First-principles data

Compound; Space group; Case; Method; Result
manganese scandium tin telluride (MnScSn2Te5); Cmc21; 119Sn nuclear gamma resonance (NGR) spectrum; r2SCAN+rVV10; site-averaged isomer shift δIS (CaSnO3 or SnO2 reference) 3.21 mm/s
Mg-Au-Sn compound Mg4Au3Sn; R-3m; -; r²SCAN; "average QTAIM charge of Mg 1.61 e; average QTAIM charge of Au -1.76 e; average QTAIM charge of Sn -1.15 e"